Calculated properties

With r²SCAN+rVV10, we obtain for monolayer InSe on Pt3Sn(111) an energy per unit area to separate the interface into unrelaxed slabs of 0.577 J/m2, an equilibrium interlayer distance deq of 2.849 Å, a contact work function of 5.099 eV and a vacuum level (VL) shift due to the added sheet of -0.362 eV. Calculations on monolayer ZrS2 on NbN(100) with r²SCAN+rVV10 yield an energy per unit area to separate the interface into unrelaxed slabs of 1.788 J/m2, an equilibrium interlayer distance deq of 2.555 Å, a contact work function of 3.198 eV and a vacuum level (VL) shift due to the added sheet of 2.004 eV. Calculations on the Re(0001)/monolayer PtSe2 junction with r²SCAN+rVV10 yield an energy per unit area to separate the interface into unrelaxed slabs of 1.766 J/m2, an equilibrium interlayer distance deq of 2.372 Å and a contact work function of 4.988 eV. Calculations on the Os(0001)/monolayer SnO junction with r²SCAN+rVV10 yield an energy per unit area to separate the interface into unrelaxed slabs of 2.028 J/m2, an equilibrium interlayer distance deq of 2.434 Å, a contact work function of 5.422 eV and a vacuum level (VL) shift due to the added sheet of -1.436 eV. With r²SCAN+rVV10, we obtain for the Al(110)/monolayer MoSe2 junction an energy per unit area to separate the interface into unrelaxed slabs of 0.546 J/m2, an equilibrium interlayer distance deq of 2.68 Å and a contact work function of 4.09 eV. With r²SCAN+rVV10, we obtain for the Re(0001)/monolayer PdS2 junction (remark: the sheet didn't stay whole) an energy per unit area to separate the interface into unrelaxed slabs of 3.503 J/m2, an equilibrium interlayer distance deq of 2.064 Å, a contact work function of 4.985 eV and a vacuum level (VL) shift due to the added sheet of 0.523 eV. Calculations on monolayer PdSe2 on Cu(111) with r²SCAN+rVV10 (remark: the sheet didn't stay whole) yield an energy per unit area to separate the interface into unrelaxed slabs of 1.892 J/m2, an equilibrium interlayer distance deq of 2.111 Å, a contact work function of 4.949 eV and a vacuum level (VL) shift due to the added sheet of 0.076 eV. With r²SCAN+rVV10, we obtain for the TiSe2/monolayer SnSe2 junction an energy per unit area to separate the interface into unrelaxed slabs of 0.241 J/m2, an equilibrium interlayer distance deq of 3.43 Å, a contact work function of 5.518 eV and a vacuum level (VL) shift due to the added sheet of -0.102 eV. With r²SCAN+rVV10, we obtain for the TiS2/monolayer phosphorene junction an energy per unit area to separate the interface into unrelaxed slabs of 0.323 J/m2, an equilibrium interlayer distance deq of 3.25 Å, a contact work function of 5.89 eV and a vacuum level (VL) shift due to the added sheet of -0.649 eV. Calculations on monolayer antimonene on Pb(111) with r²SCAN+rVV10 yield an energy per unit area to separate the interface into unrelaxed slabs of 0.423 J/m2, an equilibrium interlayer distance deq of 3.21 Å, a contact work function of 3.90 eV and a vacuum level (VL) shift due to the added sheet of 0.215 eV. With r²SCAN+rVV10, we obtain for the 1T-TaSe2/monolayer PtTe2 junction an energy per unit area to separate the interface into unrelaxed slabs of 0.329 J/m2, an equilibrium interlayer distance deq of 3.338 Å and a contact work function of 4.828 eV. Calculations on monolayer α-In2Se3 (octahedral In down) on NiTe2 with r²SCAN+rVV10 yield an energy per unit area to separate the interface into unrelaxed slabs of 0.303 J/m2, an equilibrium interlayer distance deq of 3.32 Å, a contact work function of 4.64 eV and a vacuum level (VL) shift due to the added sheet of -0.771 eV. Calculations on the Ir(111)/monolayer BiOCl junction with r²SCAN+rVV10 yield an energy per unit area to separate the interface into unrelaxed slabs of 0.439 J/m2, an equilibrium interlayer distance deq of 2.94 Å, a contact work function of 5.62 eV and a vacuum level (VL) shift due to the added sheet of -0.723 eV. Calculations on the Cu(110)/monolayer WSi2N4 junction with r²SCAN+rVV10 yield an energy per unit area to separate the interface into unrelaxed slabs of 0.516 J/m2, an equilibrium interlayer distance deq of 2.61 Å, a contact work function of 4.51 eV and a vacuum level (VL) shift due to the added sheet of -1.21 eV. Calculations on the Ti2CCl2/monolayer SnS junction with r²SCAN+rVV10 yield an energy per unit area to separate the interface into unrelaxed slabs of 0.248 J/m2, an equilibrium interlayer distance deq of 3.379 Å, a contact work function of 4.718 eV and a vacuum level (VL) shift due to the added sheet of 0.040 eV. With r²SCAN+rVV10, we obtain for the 1T-TaS2/monolayer WSi2N4 junction an energy per unit area to separate the interface into unrelaxed slabs of 0.314 J/m2, an equilibrium interlayer distance deq of 3.247 Å, a contact work function of 5.195 eV and a vacuum level (VL) shift due to the added sheet of -0.162 eV. With r²SCAN+rVV10, we obtain for the Al(111)/monolayer TiS3 junction (remark: the sheet didn't stay whole) an energy per unit area to separate the interface into unrelaxed slabs of 1.57 J/m2, an equilibrium interlayer distance deq of 2.39 Å and a contact work function of 4.06 eV. With r²SCAN+rVV10, we obtain for the Cr(110)/monolayer PtSe2 junction (remark: the sheet didn't stay whole) an energy per unit area to separate the interface into unrelaxed slabs of 2.24 J/m2, an equilibrium interlayer distance deq of 2.17 Å, a contact work function of 5.03 eV and a vacuum level (VL) shift due to the added sheet of 0.0483 eV. Calculations on the NiTe2/monolayer SnO junction with r²SCAN+rVV10 yield an energy per unit area to separate the interface into unrelaxed slabs of 0.271 J/m2, an equilibrium interlayer distance deq of 3.379 Å, a contact work function of 4.650 eV and a vacuum level (VL) shift due to the added sheet of -0.419 eV. With r²SCAN+rVV10, we obtain for monolayer MoSe2 on TiN(100) an energy per unit area to separate the interface into unrelaxed slabs of 0.874 J/m2, an equilibrium interlayer distance deq of 2.89 Å, a contact work function of 2.81 eV and a vacuum level (VL) shift due to the added sheet of 1.23 eV. With r²SCAN+rVV10, we obtain for monolayer WS2 on In(001) an energy per unit area to separate the interface into unrelaxed slabs of 0.377 J/m2, an equilibrium interlayer distance deq of 3.235 Å, a contact work function of 4.066 eV and a vacuum level (VL) shift due to the added sheet of 0.274 eV. Calculations on the TaN(110)/monolayer PdS2 junction with r²SCAN+rVV10 (remark: the sheet didn't stay whole) yield an energy per unit area to separate the interface into unrelaxed slabs of 3.309 J/m2, an equilibrium interlayer distance deq of 2.277 Å, a contact work function of 4.355 eV and a vacuum level (VL) shift due to the added sheet of 0.831 eV. With r²SCAN+rVV10, we obtain for monolayer TiS3 on Sb(01-12) an energy per unit area to separate the interface into unrelaxed slabs of 0.370 J/m2, an equilibrium interlayer distance deq of 3.40 Å, a contact work function of 4.34 eV and a vacuum level (VL) shift due to the added sheet of 0.668 eV. Calculations on the V(110)/monolayer InSe junction with r²SCAN+rVV10 (remark: the sheet didn't stay whole) yield an energy per unit area to separate the interface into unrelaxed slabs of 4.476 J/m2, an equilibrium interlayer distance deq of 1.90 Å, a contact work function of 4.973 eV and a vacuum level (VL) shift due to the added sheet of 0.088 eV. With r²SCAN+rVV10, we obtain for the W(110)/monolayer WSi2N4 junction an energy per unit area to separate the interface into unrelaxed slabs of 0.429 J/m2, an equilibrium interlayer distance deq of 3.42 Å, a contact work function of 4.90 eV and a vacuum level (VL) shift due to the added sheet of -0.971 eV. With r²SCAN+rVV10, we obtain for the Sb(0001)/monolayer BiOBr junction an energy per unit area to separate the interface into unrelaxed slabs of 0.243 J/m2, an equilibrium interlayer distance deq of 3.119 Å, a contact work function of 4.582 eV and a vacuum level (VL) shift due to the added sheet of 0.092 eV. Calculations on the Ru(10-10)/monolayer SnSe junction with r²SCAN+rVV10 (remark: the sheet didn't stay whole) yield an energy per unit area to separate the interface into unrelaxed slabs of 2.793 J/m2, an equilibrium interlayer distance deq of 1.658 Å, a contact work function of 4.872 eV and a vacuum level (VL) shift due to the added sheet of -0.978 eV. Calculations on the PdBi2/monolayer phosphorene junction with r²SCAN+rVV10 yield an energy per unit area to separate the interface into unrelaxed slabs of 0.430 J/m2, an equilibrium interlayer distance deq of 3.398 Å, a contact work function of 3.826 eV and a vacuum level (VL) shift due to the added sheet of 0.546 eV. With r²SCAN+rVV10, we obtain for the NiSi2(110)/monolayer GeS junction an energy per unit area to separate the interface into unrelaxed slabs of 0.568 J/m2, an equilibrium interlayer distance deq of 2.835 Å, a contact work function of 4.911 eV and a vacuum level (VL) shift due to the added sheet of -0.437 eV. With r²SCAN+rVV10, we obtain for the PdTe2/monolayer PdSe2 junction an energy per unit area to separate the interface into unrelaxed slabs of 0.319 J/m2, an equilibrium interlayer distance deq of 3.069 Å, a contact work function of 4.797 eV and a vacuum level (VL) shift due to the added sheet of -0.021 eV. Calculations on monolayer WSSe (Se side down) on Ag(100) with r²SCAN+rVV10 yield an energy per unit area to separate the interface into unrelaxed slabs of 0.653 J/m2, an equilibrium interlayer distance deq of 2.789 Å and a contact work function of 4.343 eV. Calculations on the Sb(0001)/monolayer HfS2 junction with r²SCAN+rVV10 yield an energy per unit area to separate the interface into unrelaxed slabs of 0.247 J/m2, an equilibrium interlayer distance deq of 3.31 Å, a contact work function of 4.42 eV and a vacuum level (VL) shift due to the added sheet of 0.676 eV.